Calculated properties

La-In-Sn compound La₅In₂Sn₂ [Cmce, #64]; DFT (r2SCAN); 5d-projected local density of states at the Fermi level per eV per lanthanum atom: 0.94; 4f-projected local density of states at the Fermi level per eV per lanthanum atom: 0.096; 5s-projected local density of states at the Fermi level per eV per indium atom: 0.028; 5p-projected local density of states at the Fermi level per eV per indium atom: 1.00; 5s-projected local density of states at the Fermi level per eV per tin atom: 0.018; 5p-projected local density of states at the Fermi level per eV per tin atom: 0.22
CoPtTe₄ (cobalt platinum telluride) [C2/m, #12]; r2SCAN+rVV10; 3d-projected local density of states at the Fermi level per eV per cobalt atom: 0.26; 5d-projected local density of states at the Fermi level per eV per platinum atom: 0.083; 5s-projected local density of states at the Fermi level per eV per tellurium atom: 0.009; 5p-projected local density of states at the Fermi level per eV per tellurium atom: 0.30
YRuPdGe2 [I-4m2]; DFT (r2SCAN); 4d-projected local density of states at the Fermi level per eV per yttrium atom: 0.70; 4d-projected local density of states at the Fermi level per eV per ruthenium atom: 0.79; 4d-projected local density of states at the Fermi level per eV per palladium atom: 0.22; 4s-projected local density of states at the Fermi level per eV per germanium atom: 0.027; 4p-projected local density of states at the Fermi level per eV per germanium atom: 0.24
Li₄Gd₃Si₄ (lithium gadolinium silicide) [Immm, #71]; DFT (r2SCAN); 5d-projected local density of states at the Fermi level per eV per gadolinium atom: 0.28; 4f-projected local density of states at the Fermi level per eV per gadolinium atom: 0.023; 3p-projected local density of states at the Fermi level per eV per silicon atom: 0.28
Pt8Te [I4/mmm]; DFT (r2SCAN); 5d-projected local density of states at the Fermi level per eV per platinum atom: 0.98; 5s-projected local density of states at the Fermi level per eV per tellurium atom: 0.048; 5p-projected local density of states at the Fermi level per eV per tellurium atom: 0.15
Sc-Mg-Ag-Sn compound ScMgAgSn [Pmmm, #47]; DFT (r2SCAN); 3d-projected local density of states at the Fermi level per eV per scandium atom: 0.86; 4d-projected local density of states at the Fermi level per eV per silver atom: 0.075; 5s-projected local density of states at the Fermi level per eV per tin atom: 0.010; 5p-projected local density of states at the Fermi level per eV per tin atom: 0.30
Fe₃S₄ (triiron tetrasulfide) [P1̄, #2]; DFT (r2SCAN); 3d-projected local density of states at the Fermi level per eV per iron atom: 0.42; 3p-projected local density of states at the Fermi level per eV per sulfur atom: 0.23
AlB2-type tantalum diboride; DFT (r2SCAN); 5d-projected local density of states at the Fermi level per eV per tantalum atom: 0.63; 2p-projected local density of states at the Fermi level per eV per boron atom: 0.13